RPBE run on ZnGeN2 (R-3m) finished: calculated smallest direct gap = 0.895 eV [measured: ZnGeN2 (Pna21): band gap = 3.4 eV (vapor-liquid-solid grown, photoluminescence)]
DFT-PBE run on wurtzite AlN (P6_3mc, hexagonal), +4.5% equibiaxial strain in (0001), other strain components zero finished: calculated smallest direct gap = 3.124 eV [measured: unstrained AlN (P63mc): band gap = 6.28 eV]